Simulation summary

compound & space group & case & functional & remark & result \\
\hline
cubic cobalt(II,III) oxide & - & C$_{O}$ defect, 6.25% C & DFT (PBE) & doubtful: the cells may be in different spin or electronic states, so their differences needn't come from the stated change & net spin moment of the cell 11.98 μB; largest spin moment on one atom 2.390 μB \\
tetragonal lead titanate & P4mm, no. 99 & +1.6% biaxial strain in the (001) plane & optB88-vdW & - & energy relative to the unstrained cell 3.680 meV/atom; mean in-plane stress, positive in tension 3.136 GPa \\
K$_4$CdSb$_2$ & R$\bar{3}$m, no. 166 & - & DFT (PBEsol) & - & lowest optical phonon at the zone centre (negative if imaginary) 25.13 cm⁻¹ \\
SrNdBi$_6$ & Fm$\bar{3}$m, no. 225 & - & PET-OMat, quasi-harmonic to first order (on a structure that the potential relaxed and DFT didn't) & - & mean linear thermal expansion at 300 K by a learned potential 32.7 10⁻⁶/K; mean Grüneisen parameter at 300 K by a learned potential 3.51; thermal expansion along a at 300 K by a learned potential 32.7 10⁻⁶/K; thermal expansion along b at 300 K by a learned potential 32.7 10⁻⁶/K; thermal expansion along c at 300 K by a learned potential 32.7 10⁻⁶/K \\